At the r2SCAN meta-GGA level, Al4ZnCu3La2 (space group P-4m2, #115) shows a field gradient Vzz (La) of 6.73 ×10²¹ V/m², a field gradient's asymmetry (La) of 0.23, a quadrupole coupling size (La) of 33.5 MHz, a highest NQR line (La) of 7.15 MHz, a field gradient Vzz (Zn) of -3.92 ×10²¹ V/m² and a field gradient's asymmetry (Zn) of 0.00.
According to r2SCAN with HSE06 band edges, Sc3CoC4 on a CdTe(001) substrate (remark: this method failed its lab check) has an electron barrier of 0.20 eV and a hole barrier of 1.04 eV.
According to r2SCAN meta-GGA, K2Ca2Si2O7 (space group P-31m) has an electronic permittivity by r2SCAN of 2.80.
At the r2SCAN meta-GGA level, RhPt (space group P4/mmm, #123) shows a resistivity at 300 K of 7 μΩ cm.
At the r2SCAN+rVV10 level, TaKSe3 (space group P6_3mc, #186) shows an interband onset of 0.47 eV, a sunlight absorbed by an opaque piece of 68 %, a daylight through a 10 nm film of 34 %, a width of hyperbolic range of 0.00 eV and a mean interband ε2 from 800 to 2500 nm of 3.3.
According to r2SCAN+D4, silicon hexaboride (space group Pm-3m, #221) (remark: from a calculation that gave no moduli) has an elastic constant C11 of 426 GPa, an elastic constant C12 of 23.2 GPa, an elastic constant C13 of 23.2 GPa, an elastic constant C33 of 426 GPa, an elastic constant C44 of -13.9 GPa and an elastic constant C66 of -13.9 GPa.
According to r2SCAN with spin–orbit coupling, hole-type charge carriers in AlAuS2 (space group P6_3/mmc, #194) has a Seebeck coefficient at 900 K (doping 1e+18 per cm³) of 812 μV/K, a Seebeck coefficient at 900 K (doping 1e+19 per cm³) of 614 μV/K, a Seebeck coefficient at 900 K (doping 1e+20 per cm³) of 417 μV/K and a Seebeck coefficient at 900 K (doping 1e+21 per cm³) of 229 μV/K.
At the HSE06 hybrid DFT level, GaNaH3 (space group P2_1/c, #14) shows a calculated band gap of 4.3 eV.
At the r2SCAN with spin–orbit coupling level, Cd2MgO3 (space group P-3m1, #164) (remark: The undoped crystal's own electrons and holes change the coefficient by 10 μV/K or more up to 10¹⁸ per cm³ at 900 K, and the second set's often at heavier doping and lower temperature too. Those values hang on the gap, and on giving electrons and holes the same relaxation time. r2SCAN usually makes a gap too narrow. HSE06 gives these bands a gap of 2.08 eV) shows a undoped Seebeck coefficient with scattering by density of states (900 K) of -609 μV/K.
At the HSE06 hybrid DFT level, a substitutional Co impurity at the Ba site in tetragonal perovskite barium titanium oxide (remark: further charges may be stable; By its imaginary polar vibration the perfect crystal would distort at 0 K, and these numbers are for the undistorted form) shows a zero phonon line (electron capture at charge +1) of 1.87 eV, a relaxation energy (electron capture at charge +1) of 1.72 eV, a mean phonon energy (electron capture at charge +1) of 71 meV, a lower bound on the Huang Rhys factor (electron capture at charge +1) of 24.2 and a classical barrier to nonradiative capture (electron capture at charge +1) of 0.00 eV.
At the HSE12 level, SnIn2MgN4 (space group I-42m, #121) shows a calculated band gap of 1.7 eV.
According to DFT (PBEsol), ordered CdSe0.5Te0.5 (space group I-42d, #122) has a bulk modulus of 47 GPa.
At the r2SCAN meta-GGA level, K2SrP2O7 (space group P21/c) shows an electronic permittivity of 2.42, an ionic permittivity of 5.07, a refractive index of 1.55, a birefringence of 0.008, a reflectance below the gap of 0.047 and an electronic polarisability of 14.2 Å³ per formula unit.
According to r2SCAN meta-GGA, Sc6C2AsS3 (space group C2/m) has an electrons per atom (filled shells, Sc 3d) of 1.8, an electrons per atom (filled shells, C 2p) of 3.5, a band centre from the Fermi level (filled shells, C 2p) of -2.30 eV, an electrons per atom (filled shells, As 4s) of 1.5, a band centre from the Fermi level (filled shells, As 4s) of -11.45 eV and an electrons per atom (filled shells, As 4p) of 4.0.
At the r2SCAN meta-GGA level, Ru5Ta3 (space group C2/m, #12) (spin polarisation off) shows a density of 14.28 g/cm³, a cohesive energy of 7.24 eV/atom and a states at Fermi level of 0.518 per eV per atom.
At the r2SCAN meta-GGA level, LaOSe (space group Cmce, #64) (calculated at 600 K) shows a lattice thermal conductivity (a) of 0.87 W/(m K), a lattice thermal conductivity (b) of 1.8 W/(m K) and a lattice thermal conductivity (c) of 1.7 W/(m K).